Calculated properties

Sr7CaNb16O32 (Cm) by r2SCANh → E_f -2.91 eV per atom
Sc3Co (Pnma) by r2SCAN → maximum ρλ over the transport axes 41.4 ×10⁻¹⁶ Ω m²
InAs(110)/ZnGa2O4(110) junction by r2SCAN+rVV10 → ideal work of separation (W_sep) 1.12 J m-2, d_min (film–substrate) 2.16 Å, interfacial dipole shift -0.62 eV
Sc2CoPt (P4/mmm) by r2SCAN → perceptual lightness L* 72, CIE a* 4, b* value -5, C* value in CIELAB color space 6
Ti3WAu2 (P4/mmm) by PBEsol+SOC (remark: doubtful) → largest local spin magnetic moment μ_spin 0.677 μ_B
ScIrB4 (Pbam) by r2SCAN → average Bader volume per Sc atom 9.5 Å^3, average Bader volume per Ir atom 15.8 Å^3, average Bader volume per B atom 8.0 Å^3
ZrTa3Si4Te4 (I4mm), +2.4% biaxial strain in the (001) plane by HSE06+D3(BJ) → calculated bandgap energy 0.00 eV
SrP2O6 (P-1) by r2SCAN shifted to the HSE06 gap → refractive index n (λ → ∞) 1.56, electronic dielectric constant 2.45, refractive index at 589 nm 1.57, optical anisotropy Δn in the long-wavelength limit 0.032, birefringence value (Δn) at λ = 589 nm 0.033, Abbe number V_d 81 [experimental value: SrP2O6 (amorphous): refractive index = 1.5614 (at 546 nm)]
Cs3Rb2NaCl6 (C2/m) by r2SCAN+rVV10 → unsigned quadrupole coupling constant (QCC) of Na 0.428 MHz, highest ν_NQR(Na) 0.223 MHz
full-Heusler Fe2NbAl (Fm-3m), at 300 K by r2SCAN → phonon frequency at which cumulative κ_lat reaches 50% of the total 154 cm^-1, phonon frequency at which cumulative κ_lat reaches 90% of the total 277 cm^-1
Sr3PdSn3 (C2/m) by r2SCAN → bulk modulus B_0 44 GPa
V7W (Im-3m) by r2SCAN → magnetic moment per atom 0.00 Bohr magnetons per atom
Au3SnSb3 (P-1) by r2SCAN+rVV10 → Au 5d electron count per atom (filled states) 9.6, occupied Au 5d band center relative to the Fermi level -5.10 eV, Sn 5s electron count per atom (filled states) 1.7, occupied Sn 5s band center relative to the Fermi level -6.95 eV, Sn 5p electron count per atom (filled states) 2.4, occupied Sn 5p band center relative to the Fermi level -3.77 eV
K3Ag2NpCl9 (P-3m1), 237Np Mössbauer parameters by r2SCAN → Np Mössbauer shift δ (w.r.t. NpAl2) -1 mm/s
BaCaSi (Pnma) by HSE06 + SOC → intrinsic carrier concentration at 600 K 1.1e+17 cm⁻³, intrinsic carrier concentration at 900 K 2e+18 cm⁻³
KMn2AsTe(105) surface (I4mm) by r2SCAN+rVV10 (remark: may be polar) → γ_surf 0.57 J m-2
wurtzite-stannite Cu2MgSiSe4, substitutional aluminum impurity at the silicon site (Al_Si) by r2SCAN with HSE06 band edges → (0/-1) acceptor level above the valence band 0.11 eV, (0/-1) acceptor level below the conduction band 1.99 eV
Pd7Ga (Fm-3m) by PBEsol → volume per atom 14.4 Å^3/atom
palmierite-type Sr3(PO4)2 by B3LYP → calculated minimum direct energy gap 7.77 eV
LiH2AsO4 (Pna2_1) by HSE06 → calculated bandgap energy 6.30 eV
perovskite CaRuO3 by r2SCAN → ∂P_a/∂T at constant strain at 300 K 3.9 MPa/K, thermal pressure coefficient along the b axis at 300 K 5.1 MPa/K, thermal pressure coefficient along the c axis at 300 K 5.3 MPa/K
VTaSe4 (P2/c) by HISS → spin polarization near E_F 72.68 %, largest local spin magnetic moment μ_spin 1.959 μ_B
Rb2TeI6 (Fm-3m) by r2SCAN+rVV10 → rigidity modulus 7.0 GPa, tensile modulus 18.2 GPa, Poisson ratio (ν) 0.29, volumetric mass density 4.54 g/cm^3, bulk modulus (K) 14.7 GPa, universal anisotropy index (5G_V/G_R + K_V/K_R − 6) 0.62
Lu3ZnPO3F2 (R-3m) by r2SCAN → calculated minimum direct energy gap 1.51 eV
Ca2PtGeSi2 (Fmmm) by r2SCAN → EFG V_zz (Ge) -5.30 ×10²¹ V/m², unsigned quadrupole coupling constant (QCC) of Ge 25.1 MHz, highest ν_NQR(Ge) 4.19 MHz, EFG V_zz (Si) -2.36 ×10²¹ V/m²
KAgNpS3 (Cmcm) by r2SCAN → m_e* along c 2.3 m₀, conduction-band effective mass along a 3.5 m₀
TiMn4Ga (C2/m) by r2SCAN → Ga 4p electron count per atom (filled states) 3.0, occupied Ga 4p band center relative to the Fermi level -3.34 eV
MgPd6Pt5 (Cmmm) by r2SCAN → hyperbolic bandwidth 0.00 eV, average interband ε₂ between 800 and 2500 nm 66
GaSb, silicon-zinc pair (Si_Sb–Zn_Ga) by HSE06 → E_b (> 0 is attractive) for Si_Sb′ + Zn_Ga′ -> (Si_Sb–Zn_Ga)′′ -0.44 eV
C32H28N4NiO8 (P-1) by r2SCAN+rVV10 → K/G 2.17, longitudinal sound velocity v_L 4.28 km s⁻¹, S-wave velocity V_S 2.29 km s⁻¹, Debye sound velocity v_D 2.55 km s⁻¹, Debye temp. 356 K, κ_min 1.1 W/m-K
rocksaline MgMoN2 by LDA → calculated direct band gap 1.594 eV
ordered CuAlSe1.5S0.5 (C2) by r2SCANh → calculated minimum direct energy gap 2.42 eV, calculated E_gap with SO coupling 2.40 eV, volumetric mass density 4.50 g/cm^3, E_hull (compound itself excluded from the hull) 5 meV atom⁻¹